Computed values

| crystal | symmetry | method | result |
|---|---|---|---|
| HfWSi | No. 62 | DFT (r2SCAN) | unit cell volume (Z = 4) 196.9 Å³ |
| Rh₂SbAsSe₂ | No. 4 | r²SCAN+SOC | volume of the conventional unit cell (Z = 2) 227.5 Å³; volume per atom 18.96 Å³ |
| Th₂Cu | No. 140 | DFT (r2SCAN) | unit cell volume (Z = 4) 305.6 Å³ |
| Zr₄CN₃ | No. 65 | DFT (PBEsol) | unit cell volume 192.4 Å³; number of formula units Z 2 |